Computed values

Within DFT-r2SCAN, AgCd2GaS4 (I-42m) is found to have a Frohlich constant for electrons of 0.513, a polaron binding energy E_pol (electron) of 18 meV, an e⁻ polaron eff. mass of 0.18 m_0, a Fröhlich electron-phonon coupling parameter for holes of 1.29, a binding energy E_pol of a hole polaron of 46 meV and an average LO phonon energy of 35 meV.
rock-salt CsH (Fm-3m) was studied in r2SCAN+rVV10 and r2SCAN, where its Frohlich constant for electrons equals 1.83, its polaron binding energy E_pol (electron) equals 169 meV, its e⁻ polaron eff. mass equals 0.66 m_0, its Fröhlich electron-phonon coupling parameter for holes equals 2.32, its binding energy E_pol of a hole polaron equals 216 meV and its hole polaron effective mass equals 1.2 m_0.
AgSrSbSe3 (P2_1/m) was studied in r2SCAN+rVV10 and r2SCAN, where its Frohlich constant for electrons equals 1.41, its polaron binding energy E_pol (electron) equals 26 meV, its e⁻ polaron eff. mass equals 0.37 m_0 and its average LO phonon energy equals 18 meV.
Within DFT-r2SCAN, calcium metaborate(II) is found to have a Frohlich constant for electrons of 2.47, a polaron binding energy E_pol (electron) of 198 meV, an e⁻ polaron eff. mass of 1.0 m_0 and an average LO phonon energy of 77 meV.